Calculated properties

- rock salt strontium monoselenide: r²SCAN elastic shear modulus 30 GPa, E-modulus 74 GPa
- YCu2O4 [I41/a]: r²SCAN elastic shear modulus 71.5 GPa, E-modulus 189 GPa, transverse contraction ratio 0.32, ρ_calc 6.12 g/cc, K 171 GPa, elastic anisotropy (universal index) 0.88
- Sc2MgSn [P4/mmm]: r²SCAN elastic shear modulus 44.4 GPa, E-modulus 109 GPa, transverse contraction ratio 0.23, ρ_calc 4.34 g/cc, K 66.4 GPa, elastic anisotropy (universal index) 0.57
- V3SiC2 [P63/mmc]: GGA-PBEsol elastic shear modulus 138 GPa, E-modulus 349 GPa
- Nb4SiC3 [P63/mmc]: r²SCAN elastic shear modulus 135 GPa, E-modulus 345 GPa
- YPdZnSi2 [I-4m2]: r²SCAN elastic shear modulus 70.4 GPa, E-modulus 178 GPa, transverse contraction ratio 0.26, ρ_calc 6.26 g/cc, K 123 GPa, elastic anisotropy (universal index) 0.19
- Nb3Ru4Zn [I4/mmm]: r²SCAN elastic shear modulus 96.9 GPa, E-modulus 257 GPa, transverse contraction ratio 0.33, ρ_calc 10.3 g/cc, K 245 GPa, elastic anisotropy (universal index) 0.10
- UCo [I213]: r²SCAN elastic shear modulus 71.5 GPa, E-modulus 193 GPa, transverse contraction ratio 0.35, ρ_calc 16.1 g/cc, K 211 GPa, elastic anisotropy (universal index) 1.5; vs observed: density 15.37 g/cm³ (body-centered cubic)
- Pd5ZnAl6 [P2/m]: r²SCAN elastic shear modulus 50.2 GPa, E-modulus 136 GPa, transverse contraction ratio 0.36, ρ_calc 7.37 g/cc, K 157 GPa, elastic anisotropy (universal index) 3.4
- ordered ScRu2Ga0.5Al0.5 [P4/mmm]: r²SCAN elastic shear modulus 73.9 GPa, E-modulus 195 GPa, transverse contraction ratio 0.32, ρ_calc 8.31 g/cc, K 181 GPa, elastic anisotropy (universal index) 0.01
- V2W7 [P-3m1]: r²SCAN elastic shear modulus 131 GPa, E-modulus 343 GPa, transverse contraction ratio 0.30, ρ_calc 16.7 g/cc, K 293 GPa, elastic anisotropy (universal index) 0.11
- Cu5MgCo12O24 [I-4m2]: r2SCAN+U elastic shear modulus 88 GPa, E-modulus 231 GPa
- YCuAg [C2/m]: r²SCAN elastic shear modulus 30.3 GPa, E-modulus 81.5 GPa, transverse contraction ratio 0.34, ρ_calc 7.34 g/cc, K 87.0 GPa, elastic anisotropy (universal index) 1.2
- Ca2Ga2GeO7 [P21]: r²SCAN elastic shear modulus 35 GPa, E-modulus 92 GPa
- Bi2P4O13 [C2/c]: r²SCAN elastic shear modulus 35.8 GPa, E-modulus 87.2 GPa, transverse contraction ratio 0.22, ρ_calc 4.70 g/cc, K 49.4 GPa, elastic anisotropy (universal index) 0.83
- TiPd3Pt4 [I4/mmm]: r²SCAN elastic shear modulus 75 GPa, E-modulus 203 GPa